With r2SCAN + spin-orbit coupling, we obtain for Cu2MgGeTe4 (I-42m) (remark: The undoped crystal's own electrons and holes change the coefficient by 10 μV/K or more up to 10¹⁸ per cm³ at 300 K, up to 10¹⁹ at 600 K and up to 10²⁰ at 900 K, and the second set's often at heavier doping and lower temperature too. Those values hang on the gap, and on giving electrons and holes the same relaxation time. r2SCAN usually makes a gap too narrow. HSE06 gives these bands a gap of 0.71 eV) an intrinsic thermopower at 300 K of -66 uV/K, an intrinsic thermopower at 600 K of -27 uV/K and an intrinsic thermopower at 900 K of 7 uV/K.

With r2SCAN+U+rVV10, we obtain for Rb2CuVI6 (C2) a Rb 4p orbital occupancy per atom of 6.0, an occupied Rb 4p band center relative to the valence band maximum of -10.77 eV, a Cu 3d orbital occupancy per atom of 9.8, an occupied Cu 3d band center relative to the valence band maximum of -1.28 eV, a V 3d orbital occupancy per atom of 3.6 and an occupied V 3d band center relative to the valence band maximum of -1.95 eV.